Calculated properties

## SbNbO4 (Pnna)
PBEsol results
unit cell volume (Z = 4): 332.3 Å³

## Sr5CaSn10 (Amm2)
r2SCAN results
volume of the conventional unit cell: 995.5 Å³
number of formula units Z: 2

## CsPbF3 (R3c)
PBEsol results
volume of the unit cell (hexagonal axes): 655.4 Å³
number of formula units Z: 6

## B2 RhAl (Pm-3m)
LAK results
unit cell volume: 27.08 Å³
number of atoms in the cell: 2

## Ir4SnSb3 (Pmm2)
r2SCAN results
cell volume V (Z = 1): 155.8 Å³

## TiSi (Cmmm)
WC results
unit cell volume (Z = 2): 57.07 Å³

## Hf3Ir2In3 (P-62m)
r2SCAN results
cell volume (8 atoms): 157.6 Å³

## U2S3I2 (C2/m)
r²SCAN+rVV10 results
volume of the unit cell (14 atoms): 372.3 Å³

## HfTi3N4 (R-3m)
PET-OMAD-S (machine-learned potential) results
unit cell volume (hexagonal axes): 235.7 Å³
number of formula units Z: 3

## NaLiSc2O4 (Pmma)
r2SCAN results
unit cell volume: 171.5 Å³
number of atoms in the cell: 16

## Pb4SnTe5 (C2/m)
LDA results
volume of the unit cell: 635.1 Å³
number of formula units Z: 2
volume per atom: 31.76 Å³

## Zr2AuZn (P4mm)
r2SCAN results
cell volume: 77.32 Å³
number of formula units Z: 1

## Ba4RhIn (C2/c)
r2SCAN results
cell volume: 961.0 Å³
number of formula units Z: 4

## InN (F-43m)
PBE results
volume of the conventional unit cell: 128.1 Å³
number of atoms in the cell: 8

## CaO (P4/mmm)
r2SCAN results
unit cell volume: 497.8 Å³
number of formula units Z: 17

## ordered Ge0.75Si1.25C (P3m1)
PBEsol results
cell volume (12 atoms): 171.7 Å³

## SnTe (I4/m)
r²SCAN+rVV10 results
unit cell volume: 555.0 Å³
number of atoms in the cell: 16
volume per atom: 34.69 Å³

## TlYP2Se6 (P21)
r²SCAN+rVV10 results
volume of the unit cell: 518.2 Å³
number of formula units Z: 2

## Ir4Sb4TeSe3 (R3)
mBEEF results
volume of the unit cell (hexagonal axes, 36 atoms): 720.6 Å³

## NaEu3GdS5 (Cm)
PBE results
unit-cell volume (20 atoms): 488.6 Å³

## SnPb6Si (P3m1)
HSE06 results
unit cell volume: 301.6 Å³
number of formula units Z: 1

## LuOAt (P2_1/c)
r²SCAN+D4 results
volume of the unit cell: 298.7 Å³
number of formula units Z: 4

## As2O3 (Pnn2)
r2SCAN results
unit-cell volume (20 atoms): 336.2 Å³
volume per atom: 16.81 Å³

## Au3VS3Te (R3m)
OFR2 results
cell volume V (hexagonal axes, Z = 3): 604.5 Å³
volume per atom: 25.19 Å³